DFT results

## Te₃₂Ge₃₁Se₃₀Sb₇ glass
r²SCAN+rVV10 results
remark: a learned potential made the glass; this method failed its lab check; its conductivities tend to be low
thermal conductivity at 100 K from Allen-Feldman theory: 0.133 W m-1 K-1
thermal conductivity at 150 K from Allen-Feldman theory: 0.139 W m-1 K-1
thermal conductivity at 200 K from Allen-Feldman theory: 0.142 W m-1 K-1
thermal conductivity at 250 K from Allen-Feldman theory: 0.143 W m-1 K-1
thermal conductivity at 400 K from Allen-Feldman theory: 0.145 W m-1 K-1
thermal conductivity at 500 K from Allen-Feldman theory: 0.145 W m-1 K-1

## Pd₃BaAs (P4/nmm)
DFT (r2SCAN) results
EFG V_zz (Ba): -3.69 ×10²¹ V/m²
η of the EFG at Ba: 0.00
absolute value of the nuclear quadrupole coupling constant of barium: 21.0 MHz
highest zero-field quadrupole resonance frequency of the Ba nuclei: 10.5 MHz
EFG V_zz (As): 2.46 ×10²¹ V/m²
η of the EFG at As: 0.00

## Ta₂ZnTiLa₂O₂ (P-4m2)
vdW-DF-cx results
atomic volume: 20.5 Å³/atom

## PdNbZr₂(101) surface (P4/mmm), Nb-terminated, with Zr beneath and, on the other side, Zr-terminated, with Pd beneath
DFT (r2SCAN) results
mean surface energy γ: 1.97 J/m^2
mean surface stress (f_xx + f_yy)/2 (tension positive): 1.2 N/m

## Ga₃Co₂Mg₂ (C2/m), -1% biaxial strain in the (001) plane
DFT (PBEsol) results
density of states N(E) averaged over approximately E_F ± 0.2 eV: 0.570 states/eV per atom
total energy per atom referenced to zero strain: 1.288 meV/atom
direction-averaged in-plane stress σ_ip (positive for tension): -1.328 GPa

## IrRuFeNb (Pmmm)
r²SCAN with spin–orbit coupling results
Fe orbital moment for magnetization along the b axis: 0.054 μB

## TaCoSr₂O₆ (Fm-3m)
DFT (r2SCAN) results
unit-cell edge length a: 7.779 Å
D_calc: 7.212 g/cc
mean nearest-neighbour (NN) spacing: 2.087 Å

## Ni₂EuSi₂ (I4/mmm)
DFT (r2SCAN) results
elastic stiffness constant C11: 206 GPa
elastic stiffness constant C12: 58.5 GPa
elastic stiffness constant C13: 80.5 GPa
elastic stiffness constant C33: 169 GPa
elastic stiffness constant C44: 81.0 GPa
elastic stiffness constant C66: 48.0 GPa

## BaSi₄O₉ (P321), substitutional F on the O site, site 6g at 0.26 0.74 0.68
hybrid DFT (HSE06) results
E(1+/1−) - E_VBM: 5.07 eV
E_CBM - E(1+/1−): 1.38 eV

## Ba₃AsN (C2/m)
r²SCAN with spin–orbit coupling results
Seebeck coefficient α at 900 K without doping: -102 μV K⁻¹

## I-42d CdSnAs2(100) on F-43m CdS(100), fit 2
r²SCAN+rVV10 with HSE06 band edges results
remark: not checked against measurements
valence band discontinuity ΔE_v (positive if higher in CdSnAs₂): 1.15 eV
conduction band discontinuity ΔE_c (positive if higher in CdSnAs₂): -0.77 eV

## MnHf₂ (P-3m1)
DFT (r2SCAN) results
imaginary dielectric function ε_2 (interband only) at 3 eV: 15
imaginary dielectric function ε_2 (interband only) at 5 eV: 9.9

## Ta₂Cu₃Tl₃S₈ (C2)
r²SCAN and r²SCAN+rVV10 results
static relative permittivity: 16.3

## DyCuAl (P-62m)
DFT (r2SCAN) results
CIE 1976 lightness: 78
a* value: 0.00
CIELAB b* (+ yellow, − blue): 0.00
C* (CIELAB color): 0.00

## RuSrBa₂O₆ (Fm-3m)
DFT (r2SCAN) results
molecular-field ordering temperature: 152 K
paramagnetic Curie–Weiss temperature: 152 K
spin wave (SW) bandwidth W_SW: 69 meV

## ZnCd₃O₄ (P-43m), +1% biaxial strain in the (110) plane
WC results
remark: without LO-TO splitting
highest optical phonon frequency at Γ: 504 cm-1

## PtSb(10-10) on an Y₃GaO₆(110) substrate, coincidence cell 2
r²SCAN+rVV10 results
remark: this method failed a lab check: work of separation
work of separation: 0.605 J/m^2

## magnesium aluminate (Cmcm), interstitial Mg
hybrid DFT (HSE06) results
remark: further charges may be stable
E(2+/1+) - E_VBM: 5.93 eV
E_CBM - E(2+/1+): 1.19 eV

## Ge₃₃.₃₃O₆₆.₆₇ glass
hybrid DFT (HSE06) results
remark: a learned potential made the glass
theoretical band gap including tail states: 5.22 eV

## Al₉Co₂ (P2₁/c)
DFT (r2SCAN) results
wavenumber shift per unit pressure of the highest-lying mode: 5.4 cm-1/GPa
Grüneisen parameter of the highest-frequency mode: 1.37
minimum Grüneisen coefficient of vibrational modes with wavenumbers of at least 50 cm-1: 0.93
bulk modulus B: 115 GPa

## InCo₂Zr₂ (P4/mbm)
DFT (r2SCAN) results
antiferromagnetic transition temperature: 436 K
molecular-field ordering temperature: 717 K
paramagnetic Curie–Weiss temperature: 306 K
spin wave (SW) bandwidth W_SW: 687 meV
maximum magnon velocity v_max: 87 km s⁻¹

## PtHf₃S₂Se₆ (P2/m)
HSE06+D3 results
theoretical smallest direct gap: 0.925 eV

## CaAl2SiN4 (Pmn21)
DFT (r2SCAN) results
vibrational frequency with the highest IR intensity: 660 cm-1
integrated intensity of the strongest infrared absorption band: 1106 km/mol
total infrared intensity: 8820 km/mol
wavenumber of the highest-lying longitudinal polar phonon: 971 cm-1

## BeHg₃Se₄ (I-42m)
r²SCAN+rVV10 shifted to the HSE06 gap results
static index of refraction (electronic only): 3.02
high-frequency dielectric constant ε_∞: 9.10
refractive index at 589 nm: 3.19
Δn(λ → ∞): 0.084
optical anisotropy Δn (589 nm): 0.034
direct absorption edge (α = 1 μm⁻¹): 0.84 eV

## InZn₂Ba₄ (R-3m)
DFT (r2SCAN) results
incompressibility: 16 GPa

## PuSrCsCl₆ (P-31c)
r²SCAN+rVV10 shifted to the HSE06 gap results
direct absorption edge (α = 1 μm⁻¹): 6.17 eV
theoretical absorption onset energy minus bandgap: 2.44 eV
direct absorption edge (α = 10 μm⁻¹): 6.42 eV
α at 589 nm (direct transitions only): 0.00 per μm
ideal solar cell efficiency for a 0.5 μm thick absorber with direct absorption only: 0.0 %

## MoCa₂O₅ (C2)
DFT (r2SCAN) results
vibrational Helmholtz energy A_vib at 50 K: 66 meV/atom
vibrational Helmholtz energy A_vib at 100 K: 65 meV/atom
vibrational Helmholtz energy A_vib at 200 K: 55 meV/atom
vibrational Helmholtz energy A_vib at 298 K: 39 meV/atom
vibrational Helmholtz energy A_vib at 600 K: -49 meV/atom
vibrational Helmholtz energy A_vib at 1000 K: -220 meV/atom

## HoD3-type samarium trihydride
r²SCAN with spin–orbit coupling results
remark: The undoped crystal's own electrons and holes change the coefficient by 10 μV/K or more up to 10¹⁸ per cm³ at 300 K, up to 10¹⁹ at 600 K and up to 10¹⁹ at 900 K, and the second set's often at heavier doping and lower temperature too. Those values hang on the gap, and on giving electrons and holes the same relaxation time. r2SCAN usually makes a gap too narrow. In the DFT code and without spin-orbit coupling, HSE06 gives these bands a gap of 0.43 eV
undoped electrical conductivity over relaxation time at room temperature: 0.053 ×10¹⁸ per Ω m s
undoped electrical conductivity over relaxation time at 600 K: 0.57 ×10¹⁸ per Ω m s
undoped electrical conductivity over relaxation time at 900 K: 1.6 ×10¹⁸ per Ω m s

## Cu₅FeZr₆ (Immm)
DFT (PBEsol) results
formation enthalpy: -0.15 eV per atom

## Ni₃RhLu₂ (R-3m)
r²SCAN+rVV10 results
density of states N(E) averaged over approximately E_F ± 0.2 eV: 0.865 states/eV per atom

## S in place of Si at the interface of CoSi2(110) on Si(110), 0.8×10¹⁴ per cm²
DFT (r2SCAN) results
remark: an idealized interface; this method failed its lab check
electron Schottky barrier height shift, doped minus undoped: 0.00 eV

## C₂₀H₂₈CuNa₂O₂₆ (C2/m)
r²SCAN+rVV10 results
formation enthalpy: -0.89 eV per atom